First-principles data

At the r2SCAN+rVV10 level, monoclinic NpDy2K2Se6 [C2/m, #12] shows an electron effective mass of 4.70 m_e.

According to DFT (PBEsol), rhombohedral LaNa2AgI6 [R3, #146] (remark: doubtful: two programs disagree under PBEsol) has an electron effective mass of 1.08 m_e.

According to r2SCAN+rVV10, tetragonal K2CsOCl [P4/mmm, #123] has an electron effective mass of 0.45 m_e.

According to PBEsol+SOC, monoclinic Tl2MgSiTeSe3 [Cm, #8] has an electron effective mass of 0.28 m_e.

According to r2SCAN+rVV10, hexagonal In2SrP2 [P63/mmc, #194] has an electron effective mass of 0.12 m_e.

At the DFT (PBEsol) level, monoclinic V2GaCrO8 [C2/m, #12] shows an electron effective mass of 1.18 m_e.

According to r2SCAN meta-GGA, monoclinic CaSr3N2Cl2 [Cm, #8] has an electron effective mass of 0.57 m_e.

At the HISS level, In6P3AsSb2 [P3m1] shows an electron effective mass of 0.06 m_e.

According to r2SCAN meta-GGA, monoclinic NbOIBr2 [C2, #5] has an electron effective mass of 3.75 m_e.

According to r2SCAN+U, tetragonal NiNd2O4 [I4/mmm, #139] has an electron effective mass of 0.48 m_e.

According to PBEsol+D3(BJ), chalcopyrite magnesium silicon phosphide [I-42d, #122] (+1% axial strain in the [100] direction) has an electron effective mass of 0.34 m_e.

At the DFT (PBEsol) level, Ba4AsBr5 [Immm] shows an electron effective mass of 0.47 m_e.

At the r2SCAN+D3(BJ)-ATM level, rhombohedral Zr2BiNaO6 [R3, #146] shows an electron effective mass of 0.65 m_e.

At the r2SCAN+U level, Mn4Nb2O9 [P-3c1] shows an electron effective mass of 2.00 m_e.

At the r2SCAN+rVV10 level, orthorhombic CdBaRb2Sb2 [Pmc21, #26] shows an electron effective mass of 0.16 m_e.

According to r2SCAN meta-GGA, thenardite (sodium sulfate) has an electron effective mass of 0.53 m_e.

At the BLYP level, orthorhombic PtSrO3 [Imma, #74] (remark: doubtful: the gap is so narrow that the bands may be inverted) shows an electron effective mass of 3.28 m_e.

According to WC, rhombohedral ordered Mg0.5Hg0.5O [R-3m, #166] has an electron effective mass of 0.42 m_e.

At the r2SCAN+D3(BJ) level, monoclinic PbMgBr4 [P2/m, #10] (remark: doubtful) shows an electron effective mass of 0.59 m_e.

According to r2SCAN meta-GGA, monoclinic ZnNaF4 [P21/c, #14] has an electron effective mass of 4.90 m_e.

According to r2SCAN, without spin-orbit coupling, over all directions, monoclinic ZnBa2TeO6 [C2/m, #12] has an electron effective mass of 0.41 m_e.

At the r2SCAN meta-GGA level, triclinic CuSO4 (copper sulfate) [P-1, #2] shows an electron effective mass of 15.00 m_e.

According to EV93, monoclinic Ga2SrBaF10 [C2, #5] has an electron effective mass of 0.60 m_e.

At the r2SCAN, without spin-orbit coupling, over all directions level, tetragonal Ga3Cu3Si5P8S4 [I-4, #82] shows an electron effective mass of 0.52 m_e.

At the r2SCAN meta-GGA level, orthorhombic BaTlO2Br [Cmcm, #63] shows an electron effective mass of 0.58 m_e.

At the r2SCAN meta-GGA level, triclinic VLa2LiO6 [P-1, #2] shows an electron effective mass of 16.00 m_e.

According to HSEsol, rhombohedral Sc2S2Se [R-3m, #166] has an electron effective mass of 0.73 m_e.

According to DFT (PBEsol), RbCdTlCl6 [P312] has an electron effective mass of 0.88 m_e.

At the r2SCAN+rVV10 level, KCaBr2Cl [Cmcm] shows an electron effective mass of 0.76 m_e.

According to r2SCAN+rVV10, triclinic Mo2RuTe4 [P1, #1] has an electron effective mass of 1.80 m_e.

At the PBEsol+D4 level, AgBiF4 [P4/mmm] shows an electron effective mass of 0.48 m_e.

At the r2SCAN+D3(BJ) level, monoclinic PtHf2S4Se2 [C2/m, #12] (remark: doubtful) shows an electron effective mass of 0.40 m_e.